Simulation summary

According to r2SCAN+rVV10, Ag$_2$MgSe$_4$Ti (No. 82) has a bulk over shear modulus of 5.73, a longitudinal sound speed of 3.71 km/s, a transverse sound speed of 1.39 km/s, a mean sound speed of 1.58 km/s, a Debye temperature of 160 K and a minimum lattice thermal conductivity of 0.42 W/(m K).
At the r2SCAN level, AuNbZn$_4$ (No. 191) shows a field gradient Vzz (Nb) of -9.41 ×10²¹ V/m², a field gradient's asymmetry (Nb) of 0.00, a quadrupole coupling size (Nb) of 72.8 MHz, a highest NQR line (Nb) of 12.1 MHz, a field gradient Vzz (Zn) of 6.02 ×10²¹ V/m² and a field gradient's asymmetry (Zn) of 0.00.
According to r2SCAN, EuH$_5$Mn (No. 62) has a site moments (Eu) of 6.54 μB and a site moments (Mn) of -1.47 μB.
At the r2SCAN level, Ba2La2NbAs5 (P21/m) shows a density of 5.58 g/cm³, an energy above competing phases of 70 meV/atom, a cohesive energy of 4.62 eV/atom and a states at Fermi level of 0.05 per eV per atom.